Calculated properties

compound, symmetry, case, measured, functional, remark, result
trigonal Fe₃CoNi₂, #164, -, -, DFT (r2SCAN), -, mass per unit volume 8.33 g/cc; formation energy with respect to competing phases 110 meV per atom; E_coh per atom 4.70 eV atom⁻¹; DOS at EF 1.17 per eV per atom
rhombohedral SrZr(BO₃)₂, #148, -, -, DFT (r2SCAN), -, effective mass of holes in the a–b plane 1.9 m0; hole mass parallel to the c-axis 4.4 m0
"orthorhombic Sr₃Sn₂O₇(100) on a cubic ZnSe(110) substrate, lattice match 2", -, -, -, r2SCAN+rVV10 with HSE06 band edges, -, band offset VBM(Sr₃Sn₂O₇) − VBM(ZnSe) -1.66 eV; band offset CBM(Sr₃Sn₂O₇) − CBM(ZnSe) 0.128 eV
orthorhombic Pd₂B, #58, "germanium dopant on a palladium site, on 1 of 16 sublattice sites", -, hybrid DFT (HSE06), -, substitution energy 2.4 eV
monoclinic SrAl₂Cl₈, #13, -, -, r2SCAN+rVV10, -, Al quadrupolar coupling magnitude 1.99 MHz; highest nuclear quadrupole resonance frequency of aluminum 0.579 MHz
cubic ZnS(110) on a tetragonal Ga₂AsP(100) [zincblende (110)] substrate, -, -, -, hybrid DFT (HSE06), not checked against measurements, band offset VBM(ZnS) − VBM(Ga₂AsP) -1.37 eV; band offset CBM(ZnS) − CBM(Ga₂AsP) 0.27 eV
trigonal MgNi₂Ga₂, #164, -, -, DFT (r2SCAN), -, ε1 at 633 nm -2.3; imaginary permittivity ε″ at 633 nm 9.2
Ga3NAs2, I-4m2, -, -, PET-OMat-S+D3(BJ) (machine-learned potential), -, enthalpy of formation -0.2 eV atom⁻¹
Zr5TiAl3, P63/mcm, -, -, DFT (r2SCAN), -, Zr 4d partial density of states at the Fermi level per eV per Zr atom 1.02; Ti 3d partial density of states at the Fermi level per eV per Ti atom 0.60; Al 3p partial density of states at the Fermi level per eV per Al atom 0.21
hexagonal BaZnSi, #194, p-type conduction, -, r2SCAN + spin-orbit coupling, "The undoped crystal's own electrons and holes change the coefficient by 10 μV/K or more up to 10²¹ per cm³ at 300 K, up to 10²¹ at 600 K and up to 10²¹ at 900 K, and the second set's often at heavier doping and lower temperature too. Those values, of which some even have their sign reversed, hang on the overlap, and on giving electrons and holes the same relaxation time. r2SCAN can close a real gap. HSE06 gives these bands no gap", 900 K Seebeck coefficient when doped to 1e+18 carriers per cubic centimeter 2 μV/K; 900 K Seebeck coefficient when doped to 1e+19 carriers per cubic centimeter 2 μV/K; 900 K Seebeck coefficient when doped to 1e+20 carriers per cubic centimeter 4 μV/K; 900 K Seebeck coefficient when doped to 1e+21 carriers per cubic centimeter 20 μV/K
monoclinic ordered Sn₀.₇₅Ge₀.₂₅Se, #6, "uniaxial ε_[010] = -2.25%, ε⊥ = 0", -, rVV10, -, lowest optical-branch frequency at the BZ center (negative for an imaginary mode) 26.55 cm⁻¹
rhombohedral Ba₃Y₄O₉, #155, "XPS Ba 3d signal, reference: barium, in space group 229", -, DFT (r2SCAN), -, binding energy below the valence band edge 778.38 eV; core-level shift (CLS) -2.12 eV; initial-state CLS -3.90 eV; final-state contribution to the core-level shift 1.78 eV
cubic Zr₂FeRh, #225, "double counting: fixed, bands: r2scan, kelvin: 600", -, r2SCAN+DMFT at 600 K with a fixed double counting, -, "magnetic-ion character at the poorer band edge in DMFT, set to 0 if gapless or if a wide band determines the gap 0.00 %"
P42/mnm Bi2MgO6(110) on Fm-3m Li2S(110), -, -, -, r2SCAN+rVV10 with HSE06 band edges, -, band offset VBM(Bi₂MgO₆) − VBM(Li₂S) -0.53 eV; band offset CBM(Bi₂MgO₆) − CBM(Li₂S) -3.78 eV
orthorhombic Sb₂O₅, #34, -, Sb2O5 (phase not stated): band gap 3.0 eV (anodic passive film on the metal), hybrid DFT (HSE06), -, computed bandgap energy 2.7 eV
tetragonal Ga₂TeSe₂, #109, interstitial tellurium, -, r2SCAN+rVV10 with HSE06 band edges, further charges may be stable, "ZPL energy for electron capture by the +2 charge state 2.00 eV; reorganization energy for electron capture by the q = +2 defect 0.75 eV; ⟨ħω⟩ (e⁻ capture, initial q = +2) 12 meV; lower-bound estimate of the Huang–Rhys parameter S for electron trapping in charge state +2 61.3; classical barrier for nonradiative electron capture in the +2 charge state 0.52 eV; luminescence band maximum for radiative capture of an electron by the defect with charge +2 1.25 eV"
orthorhombic LaCuZn₂Al, #44, -, -, DFT (r2SCAN), -, elastic constant C11 126 GPa; elastic constant C12 42.1 GPa; elastic constant C13 75.7 GPa; elastic constant C22 134 GPa; elastic constant C23 67.7 GPa; elastic constant C33 104 GPa
Cs2PdI2Br4, I4/mmm, -, -, r2SCAN + spin-orbit coupling, "The undoped crystal's own electrons and holes change the coefficient by 10 μV/K or more up to 10¹⁹ per cm³ at 600 K and up to 10²⁰ at 900 K, and the second set's often at heavier doping and lower temperature too. Those values, of which some even have their sign reversed, hang on the gap, and on giving electrons and holes the same relaxation time. r2SCAN usually makes a gap too narrow. HSE06 gives these bands a gap of 1.02 eV", 300 K conductivity-to-relaxation-time ratio (undoped) 0.00059 ×10¹⁸ per Ω m s; 600 K conductivity-to-relaxation-time ratio (undoped) 0.13 ×10¹⁸ per Ω m s; 900 K conductivity-to-relaxation-time ratio (undoped) 1.1 ×10¹⁸ per Ω m s
LaNi3, R-3m, -, -, DFT (r2SCAN), -, DOS at the Fermi level 0.97 per eV per atom
tetragonal Sc₅ZnIn₄, #123, -, -, DFT (r2SCAN), -, Neel temperature 202 K; mean-field critical temperature 310 K; asymptotic Curie temperature 216 K; energy span of the magnon dispersion 840 meV
orthorhombic BaZrSe₃, #65, -, -, r2SCAN+D3(BJ), -, enthalpy of formation -1.9 eV atom⁻¹
tetragonal Y₂PtCu₃Ga₄, #115, -, -, DFT (r2SCAN), -, unscreened Drude ħω_p 5.29 eV; smallest eigenvalue of the unscreened plasma frequency tensor 4.20 eV; first (lowest) plasmon energy 14.10 eV; −ε′/ε″ (633 nm) 0.88; fraction of incident sunlight absorbed by an opaque specimen 34 %; fraction of daylight transmitted by a 10-nm-thick film 39 %
SbN2F5, Immm, -, -, DFT (LDA), -, CBM effective mass 1.72 m0
ε-Fe₂N, -, -, "Fe2N (phase not stated): density 7.08 g/cm³ (X-ray density); Fe2N (ζ, Pbcn): bulk modulus 162 GPa", DFT (r2SCAN), -, G 88.7 GPa; modulus of elasticity 227 GPa; lateral contraction ratio ν 0.28; mass per unit volume 6.90 g/cc; bulk modulus (K) 171 GPa; universal anisotropy index A^U 0.02
monoclinic BaCa(CO₃)₂, #15, -, -, DFT (r2SCAN), -, Ca quadrupolar coupling magnitude 2.10 MHz; highest nuclear quadrupole resonance frequency of calcium 0.447 MHz; carbon electric field gradient (Vzz) 2.99 ×10²¹ V/m²; EFG asymmetry (C) 0.04
triclinic C₉H₇BN₁₀, #2, -, -, hybrid DFT (HSE06), -, computed smallest valence-to-conduction band separation at the same k-point 3.56 eV; computed energy gap including spin-orbit interaction 3.51 eV
tetragonal Nb₃Ge, #82, -, -, DFT (r2SCAN), -, average Bader volume of Nb 16.9 Å³; average Bader volume of Ge 19.2 Å³
tetragonal Mg₄Ru, #87, -, -, DFT (r2SCAN), -, magnesium electric field gradient (Vzz) 1.42 ×10²¹ V/m²; EFG asymmetry (Mg) 0.47; Mg quadrupolar coupling magnitude 6.81 MHz; highest nuclear quadrupole resonance frequency of magnesium 1.97 MHz; ruthenium electric field gradient (Vzz) -4.76 ×10²¹ V/m²; EFG asymmetry (Ru) 0.00
triclinic C₁₆H₁₀N₄O₄, #2, -, -, r2SCAN+rVV10, -, hole effective mass at 3 degrees from the crystallographic a direction 4.9 m0; hole eff. mass (17° from [111]) 16 m0
monoclinic Au₃SnP₇, #11, -, -, DFT (r2SCAN), -, clamped-ion dielectric permittivity ε(∞) 19.3; ionic permittivity 1.68; n 4.40; birefringence 0.412; sub-bandgap reflectance 0.396; high-frequency polarizability α∞ 43.9 Å³ per formula unit
triclinic BaCaLaSbO₆, #2, -, -, DFT (r2SCAN), -, barium electric field gradient (Vzz) 7.80 ×10²¹ V/m²; EFG asymmetry (Ba) 0.76; Ba quadrupolar coupling magnitude 44.5 MHz; highest nuclear quadrupole resonance frequency of barium 24.3 MHz; calcium electric field gradient (Vzz) -4.49 ×10²¹ V/m²; EFG asymmetry (Ca) 0.23
orthorhombic CaGa₄Al₂, #63, -, -, DFT (r2SCAN), -, mass per unit volume 4.46 g/cc